First-principles data

| compound | symmetry | case | functional | result |
|---|---|---|---|---|
| YBiO3 | C2/c | at 300 K | DFT (r2SCAN) | lattice thermal conductivity (a) 2.6 W/(m K); lattice thermal conductivity (b) 2.2 W/(m K); lattice thermal conductivity (c) 2.1 W/(m K) |
| CsVI₃ | P6₃/mmc | for T = 300 K | r²SCAN+U+rVV10 | lattice thermal conductivity 0.57 W/(m K); isotopically pure lattice thermal conductivity 0.57 W/(m K); lattice thermal conductivity in 100 nm grains 0.52 W/(m K); lattice thermal diffusivity 0.54 mm²/s; isochoric heat capacity 1.05 MJ/(m³ K); heat capacity weighted anharmonic linewidth percent of frequency 4.5 |